Crystal & Symmetry & Case & Method & Result \\
\hline
monoclinic HfO2 & P21/c & Sc on Hf's site next to a vacancy of O & r2SCAN meta-GGA & lowest calculated energy vs. the NN pair (charge +1, separation 4.87 Å) 0.51 eV; lowest calculated energy vs. the NN pair (charge +1, separation 4.98 Å) 0.54 eV \\
2H-aluminum nitride & - & C_N-Ga_Al complex & r2SCAN meta-GGA & lowest calculated energy vs. the NN pair (charge -1, separation 3.08 Å) 0.28 eV; lowest calculated energy vs. the NN pair (charge -1, separation 3.64 Å) 0.26 eV; lowest calculated energy vs. the NN pair (charge -1, separation 4.37 Å) 0.28 eV \\